{"formula": "Mg3HgSn4As8", "sg": "P-4", "xc": "r2SCANh", "unit cell volume [Å³]": 442.2, "number of formula units Z": 1}
{"formula": "MgSnCl6", "sg": "R-3", "xc": "DFT (PBEsol)", "volume of the conventional unit cell (hexagonal axes) [Å³]": 560.8, "number of atoms in the cell": 24}
{"formula": "Sr2ZrTiO6", "sg": "Pmm2", "xc": "DFT (PBE)", "volume of the unit cell (10 atoms) [Å³]": 136.2}
{"formula": "CaMgZn2Al2", "sg": "P-3m1", "xc": "MACE-MPA-0 (machine-learned potential)", "volume of the conventional unit cell [Å³]": 120.9, "number of atoms in the cell": 6}
{"formula": "InCo2Sb", "sg": "P-6m2", "xc": "SevenNet-0 (machine-learned potential)", "remark": "doubtful: it relaxed to a cell whose proportions differ from the given one's by over 8%", "unit cell volume [Å³]": 68.85, "number of formula units Z": 1, "volume per atom [Å³]": 17.21}
{"formula": "fcc Nb", "xc": "DFT (PBEsol)", "cell volume V [Å³]": 72.84, "number of atoms in the cell": 4}
{"formula": "LiAl2VN4", "sg": "P2/m", "xc": "r2SCAN meta-GGA", "cell volume (8 atoms) [Å³]": 66.48}
{"formula": "LaTiGe", "sg": "P4/nmm", "xc": "r2SCAN meta-GGA", "unit-cell volume [Å³]": 143.1, "number of atoms in the cell": 6, "volume per atom [Å³]": 23.85}